When intermetallic Sr2CuAu (space group #11) is calculated with r²SCAN, the elastic constant (C46) is -1.3 GPa.
When BeZnSi2P4 (space group #82) is calculated with r²SCAN, the elastic constant (C11) is 161 GPa, the elastic constant (C12) is 61.5 GPa, the elastic constant (C13) is 65.5 GPa, the elastic constant (C33) is 164 GPa, the elastic constant (C44) is 84.3 GPa and the elastic constant (C66) is 82.2 GPa.
When TaPd6Pt (space group I4/mmm) is calculated with r²SCAN, the elastic constant (C11) is 288 GPa, the elastic constant (C12) is 171 GPa, the elastic constant (C13) is 166 GPa, the elastic constant (C33) is 273 GPa, the elastic constant (C44) is 103 GPa and the elastic constant (C66) is 108 GPa.
When distrontium copper trioxide (space group #71) is calculated with r²SCAN, the elastic constant (C11) is 165 GPa, the elastic constant (C12) is 52.0 GPa, the elastic constant (C13) is 54.4 GPa, the elastic constant (C22) is 213 GPa, the elastic constant (C23) is 89.2 GPa and the elastic constant (C33) is 222 GPa.